{"compound": "2H-SiGe", "method": "DFT-PBEsol", "conventional cell volume [Å³]": 85.70, "number of formula units Z": 2}
{"compound": "YCuAl", "space_group": "P6̄2m, No. 189", "method": "DFT-PBEsol", "unit cell volume (9 atoms) [Å³]": 166.9}
{"compound": "Cs₂Ag₃F₆", "space_group": "C2/m, No. 12", "method": "r2SCAN+rVV10", "unit cell volume (Z = 2) [Å³]": 397.1, "volume per atom [Å³]": 18.05}
{"compound": "CdTiO₃", "space_group": "Imma, No. 74", "method": "DFT-PBEsol", "cell volume [Å³]": 219.8, "number of formula units Z": 4}
{"compound": "TaNbIn", "space_group": "I4mm, No. 107", "method": "rVV10", "unit cell volume (6 atoms) [Å³]": 119.1}
{"compound": "K₂GaH₅", "space_group": "P4/mmm, No. 123", "method": "DFT (LDA)", "unit cell volume [Å³]": 110.2, "number of formula units Z": 1}
{"compound": "BaZn₂(BO₃)₂", "space_group": "P2₁2₁2₁, No. 19", "method": "DFT-r2SCAN", "cell volume [Å³]": 555.7, "number of formula units Z": 4, "volume per atom [Å³]": 12.63}
{"compound": "NbW₂MoS₈", "space_group": "P3m1, No. 156", "method": "rev-vdW-DF2", "cell volume (Z = 1) [Å³]": 218.7, "volume per atom [Å³]": 18.22}